First-principles data

NbW2Mo3 (space group Cmm2, orthorhombic) / DFT-PBE / conventional cell volume 195.1 Å³ / number of formula units Z 2
TiInN2 (space group P4/mmm, tetragonal) / PET-OMat-S (machine-learned potential) / conventional cell volume (4 atoms) 45.89 Å³ / volume per atom 11.47 Å³
Ta2Pd (space group I4/mcm, tetragonal) / EAM (force field) / conventional cell volume (12 atoms) 215.7 Å³
Hf3GeO8 (space group P-43m) / DFT-r2SCAN / conventional cell volume (12 atoms) 127.8 Å³ / volume per atom 10.65 Å³